First-principles data

Calculations on MnLiGeF7 (Pnn2) with a learned potential, harmonic, on a structure that the potential relaxed and DFT didn't yield a ratio of the lowest phonon gap's upper edge to its lower (1 if there is no gap) by a learned potential of 1, a zero-point energy by a learned potential of 59.3 meV per atom and a vibrational entropy at 298 K by a learned potential of 214 J/(mol K).

With a learned potential, harmonic, on a structure that the potential relaxed and DFT didn't, we obtain for Nb8Li3Na5O24 (R3) a ratio of the lowest phonon gap's upper edge to its lower (1 if there is no gap) by a learned potential of 1.18, a zero-point energy by a learned potential of 66.2 meV per atom and a vibrational entropy at 298 K by a learned potential of 768 J/(mol K).